First-principles data

[DFT-HSE06] SrZnInP2 (space group R-3m): theoretical least direct gap = 1.43 eV
[DFT-HSE06] CsInPo2 (space group I4/mcm, No. 140): theoretical least direct gap = 1.79 eV
[r2SCAN+U] Fe2O3 (iron(III) oxide) (space group R-3, No. 148): theoretical least direct gap = 2.42 eV; vs experiment: Fe2O3 (corundum, R-3c): smallest direct gap = 2.58 eV (photoelectrochemical spectral response)
[DFT-HSE06] La2Be2GeO7 (space group P-42_1m, No. 113): theoretical least direct gap = 5.95 eV
[DFT-HSE06] Cs3TlPoS (space group Pmn2_1, No. 31): theoretical least direct gap = 2.26 eV
[DFT-HSE06] Cs4Sn3Br12 (space group R3m): theoretical least direct gap = 1.15 eV
[DFT-HSE06] AcPaO4 (space group Pmmn): theoretical least direct gap = 4.78 eV
[r2SCAN+rVV10] BaVS3 (space group Cmc21): theoretical least direct gap = 0.45 eV
[HSE06+D3] WO2I2 (space group Imm2): theoretical least direct gap = 0.87 eV, density = 6.43 g/cm³; vs experiment: WO2I2 (phase not stated): density = 6.39 g/cm³
[HSEsol] Cu2Mg2Se2S (space group R-3m, No. 166): theoretical least direct gap = 1.99 eV, density = 4.99 g/cm³, energy above competing phases = 19 meV/atom
[DFT-HSE06] RbTl2BS3 (space group P21/m): theoretical least direct gap = 2.17 eV, theoretical band gap with spin-orbit coupling = 1.93 eV
[DFT-HSE06] Pb2PoTe (space group R-3m, No. 166): theoretical least direct gap = 0.89 eV
[DFT-HSE06] TlTmTe2 (space group R-3m) (remark: 4f levels left out): theoretical least direct gap = 2.10 eV
[r2SCAN+U] γII-lithium iron silicate: theoretical least direct gap = 3.11 eV
[DFT-HSE06] Sc2(CN2)3 (scandium carbodiimide) (space group C2/m, No. 12): theoretical least direct gap = 4.02 eV
[HSE06+D3] GaTe4(NH2) (space group P1, No. 1): theoretical least direct gap = 0.97 eV, density = 5.57 g/cm³, energy above competing phases = 21 meV/atom
[r2SCAN+U] RbMnO(TeO3) (space group C2/m, No. 12): theoretical least direct gap = 2.66 eV
[DFT-HSE06] LiPHF5 (space group P1, No. 1): theoretical least direct gap = 9.81 eV
[r2SCAN+rVV10] BrF3 (bromine trifluoride) (space group P2_12_12_1, No. 19): theoretical least direct gap = 3.04 eV
[DFT-HSE06] Lu3NS3 (space group P6_3/m, No. 176): theoretical least direct gap = 3.02 eV
[DFT-HSE06] LiPaN2 (space group I4_1/amd, No. 141): theoretical least direct gap = 3.01 eV
[DFT-HSE06] CaSbS2I (space group C2/m, No. 12): theoretical least direct gap = 1.98 eV
[r2SCAN+rVV10] Li2Mn3Te4 (space group I-42m, No. 121): theoretical least direct gap = 2.09 eV
[DFT-HSE06] AgTaO3 (silver tantalate) (space group R-3c, No. 167): theoretical least direct gap = 3.54 eV, theoretical band gap with spin-orbit coupling = 3.40 eV
[DFT-r2SCAN] ZnBeSi2O6 (space group C222, No. 21): theoretical least direct gap = 5.20 eV
[r2SCAN+U] NaMnPO4 (space group R-3): theoretical least direct gap = 4.31 eV
[DFT-r2SCAN] K5Tl3Gd2O10 (space group R-3m, No. 166): theoretical least direct gap = 1.07 eV
[DFT-HSE06] Mg2ScO2(BO3) (space group Cm, No. 8): theoretical least direct gap = 5.29 eV
[DFT-HSE06] double perovskite Ca2AlNbO6: theoretical least direct gap = 5.17 eV
[DFT-HSE06] CaSO4 (calcium sulphate) (space group Cmcm, No. 63): theoretical least direct gap = 7.55 eV
[DFT-HSE06] CuMgVO4 (space group Cmcm, No. 63): theoretical least direct gap = 2.82 eV
[DFT-HSE06] CaY2HfO6 (space group Cmm2, No. 35): theoretical least direct gap = 3.13 eV, density = 5.48 g/cm³, energy above competing phases = 299 meV/atom